r²SCAN-L predicts that IrCoGeSi3 in R3m, #160 has a volume per atom of 15 Å³/atom. r²SCAN shifted to the HSE06 gap predicts that LiPb(CO3)2 in R-3 has a direct absorption coefficient at 589 nm of 31 per μm. r²SCAN predicts that La2PdNiCu in P21/m has a θD from elastic constants of 167.1 K. HSE06 gives the point defect Ni_Zn in Zn3CdO4 in Pmn2_1, #31 (on the 2a site, fractional coordinates 0, 0.82, 0.5) a (+1/0) level relative to the valence band maximum of 0.94 eV and a (+1/0) level's depth below the conduction band minimum of 1.05 eV. HSE06+SOC gives holes in Cr2BiAgO8 in I-4, #82 (remark: The holes are so heavy that they may hop rather than move in bands, which the calculation assumes) a peak thermoelectric power factor per relaxation time at 300 K of 12 ×10¹⁰ W/(m K² s), a peak thermoelectric power factor per relaxation time at 600 K of 15 ×10¹⁰ W/(m K² s) and a peak thermoelectric power factor per relaxation time at 900 K of 15 ×10¹⁰ W/(m K² s). r²SCAN predicts that RuNiScSi2 in I-4m2, #119 has a Re εr at 633 nm wavelength of -5.9 and an imaginary part of the dielectric constant at a wavelength of 633 nm of 18. r²SCAN gives Pt2Ga5 in C2/c a Pt 5d partial density of states at the Fermi level per eV per Pt atom of 0.12, a Ga 4s partial density of states at the Fermi level per eV per Ga atom of 0.037 and a Ga 4p partial density of states at the Fermi level per eV per Ga atom of 0.16. r²SCAN gives Pd6MgTe2 in P-62m, #189 a reflectivity (450 nm) of 51 %, a reflectivity (550 nm) of 58 %, a reflectivity (633 nm) of 56 % and a reflectivity (650 nm) of 55 %. r²SCAN predicts that orthorhombic nickel germanide in Pnma, #62 ([001] axis strained uniaxially by +2%) has a density of states within about 0.2 eV of the Fermi energy of 0.326 states/eV per atom, an energy relative to the unstrained structure of 1.880 meV atom⁻¹ and a uniaxial stress (tension positive) of 2.167 GPa. r²SCAN shifted to the HSE06 gap predicts that CdPbCs2O4 in I-4, #82 has a calculated absorption onset relative to the band gap of 0.03 eV, a photon energy at which the direct absorption coefficient reaches 10 μm⁻¹ of 2.98 eV, a direct absorption coefficient at 589 nm of 0.00 per μm and a limiting efficiency of a 0.5-micrometre-thick solar cell based on the direct absorption spectrum of 14.4 %. r²SCAN+SOC gives conduction-band electrons in AlInO3 in P6_3/mmc, #194 a S (300 K, doping 1e+18 cm⁻³) of -337 μV K⁻¹, a S (300 K, doping 1e+19 cm⁻³) of -154 μV K⁻¹ and a S (300 K, doping 1e+20 cm⁻³) of -43 μV K⁻¹. HSE06 predicts that Fe2ZnAc3O9 in P-3m1, #164 has a calculated Eg (one spin channel) of 3.47 eV. r²SCAN predicts that Sn4GaIn4 in P2/m, #10 has a σ_abs/V for a small spherical nanoparticle in water at λ = 400–700 nm of 4.5 μm²/μm³ and a σ_abs/V for a small spherical nanoparticle in water at λ = 700–1350 nm of 1.5 μm²/μm³. HSE06 gives a neutral Sb vacancy (site 3 of 3) in GaAl5As3Sb3 in Cm (24-atom cell, from the pure elements) (remark: doubtful: it includes the strain energy of another functional's geometry) an E_f of 3.6 eV. r²SCAN+D3(BJ)-ATM gives beryllium peroxide (BeO2) in Pa-3, #205 (biaxial ε∥ = +2%, (001) plane) (remark: without LO-TO splitting) a top zone-centre optical mode of 957 cm⁻¹. r²SCAN+U predicts that CrMnBa2O6 in C2/m, #12 has a shear modulus of 28.6 GPa, a Young's modulus E of 77.5 GPa, a lateral contraction ratio ν of 0.36, a density ρ of 5.78 g/cm3, a K of 86.6 GPa and a universal anisotropy index (5G_V/GR + KV/KR − 6) of 9.9.